Computed values

Crystal; Symmetry; Method; Remark; Result
NbFe4Pd; F-43m; r²SCAN+rVV10; -; "unit-cell volume 313.7 Å³; number of atoms in the cell 24"
Cu5Mg; P-62m; MACE-MPA-0 (machine-learned potential); -; unit-cell volume (6 atoms) 78.05 Å³
VTiGe2Si2; F222; PET-MAD-S 1.6 (machine-learned potential); -; "unit-cell volume 338.1 Å³; number of atoms in the cell 24"
Cu4Si5S8; I-4m2; DFT-HSE06; -; unit-cell volume (34 atoms) 639.2 Å³
KLiNb2O6; R3; SevenNet-0+D3(BJ) (machine-learned potential); -; unit-cell volume (hexagonal axes, 30 atoms) 379.0 Å³
SnCdSeTe; P4mm; rVV10; -; "unit-cell volume 117.9 Å³; number of atoms in the cell 4"
SnGeSi6; Pmm2; GFN1-xTB (tight binding); -; unit-cell volume (8 atoms) 186.5 Å³
FeB-type LaSi; -; DFT (LDA); -; "unit-cell volume 197.0 Å³; number of atoms in the cell 8"
β-NaN3; -; MACE-MPA-0 (machine-learned potential); -; "unit-cell volume (hexagonal axes) 192.2 Å³; number of atoms in the cell 12"
CuGa2Se4O12; P2_1/c; r²SCAN+U+rVV10; -; "unit-cell volume (76 atoms) 1023 Å³; volume per atom 13.46 Å³"
A15 Nb3Sn; Pm-3n; HSE06+D3; -; "unit-cell volume 140.4 Å³; number of formula units Z 2; volume per atom 17.55 Å³"
LuTiBi; I4/mmm; DFT-r2SCAN; -; unit-cell volume (Z = 4) 290.6 Å³
MgRh2Al; P4/mmm; DFT-PBEsol; -; "unit-cell volume (4 atoms) 54.84 Å³; volume per atom 13.71 Å³"
VWNb2C4; P3m1; PET-OMat-S (machine-learned potential); -; unit-cell volume (8 atoms) 86.54 Å³
CuPd3Mn2; P4/mmm; DFT-r2SCAN; doubtful: it relaxed to a cell whose proportions differ from the given one's by over 8%; "unit-cell volume 85.86 Å³; number of formula units Z 1; volume per atom 14.31 Å³"
AlGa2N3; P-3m1; r²SCAN+D3(BJ); -; unit-cell volume (12 atoms) 184.5 Å³
Ca5Ge2N6; C2/m; DFT-r2SCAN; -; "unit-cell volume 390.8 Å³; number of atoms in the cell 26"
Bi2Te3; R-3m; PET-OMAD-S+D3(BJ) (machine-learned potential); -; unit-cell volume (hexagonal axes, Z = 3) 473.2 Å³
SrPo; Fm-3m; DFT-r2SCAN; -; "unit-cell volume 322.5 Å³; number of formula units Z 4"
GaCoMn; I4mm; DFT-PBEsol; -; "unit-cell volume (6 atoms) 72.50 Å³; volume per atom 12.08 Å³"
HfTiSe4; Imma; PBE+rVV10L; -; "unit-cell volume 568.5 Å³; number of formula units Z 4; volume per atom 23.69 Å³"
Zr2TlO2; I4/mmm; DFT-r2SCAN; -; unit-cell volume (10 atoms) 161.1 Å³
Mg4P2Te; R-3m; DFT-HSE06; -; "unit-cell volume (hexagonal axes, Z = 3) 446.0 Å³; volume per atom 21.24 Å³"
ZnLuSi; P6_3/mmc; DFT-r2SCAN; -; "unit-cell volume 219.2 Å³; number of formula units Z 4"